First-principles data

Calculations on wurtzite GaP (P6$_3$mc) with DFT-LDA yield a volume of the conventional unit cell (4 atoms) of 80.25 Å³ and a volume per atom of 20.06 Å³.
With DFT (r2SCAN), we obtain for BrCsI$_2$ (Pnma) a cell volume of 727.8 Å³ and a number of formula units Z of 4.
With DFT (PBEsol), we obtain for PbTa2O6 (P4/mmm) a unit cell volume of 124.1 Å³ and a number of atoms in the cell of 9.
Calculations on Mg2Cd2SeTe3 (Amm2) with DFT (PBEsol) yield a conventional cell volume of 511.9 Å³ and a number of atoms in the cell of 16.
Calculations on Ge (P63/mmc) with DFT (PBE) yield a unit cell volume of 78.26 Å³, a number of atoms in the cell of 4 and a volume per atom of 19.56 Å³.
Calculations on CoCu$_3$Sc$_4$ (Pmm2) with DFT (PBEsol) yield a conventional cell volume (Z = 1) of 133.3 Å³.
Calculations on InLa$_2$OZr (P4/mmm) with MACE-MPA-0 (machine-learned potential) yield a unit cell volume of 118.6 Å³ and a number of atoms in the cell of 5.
Calculations on Al$_2$GaIn$_2$N$_5$ (I-4m2) with DFT (PBEsol) yield a conventional cell volume (20 atoms) of 249.9 Å³.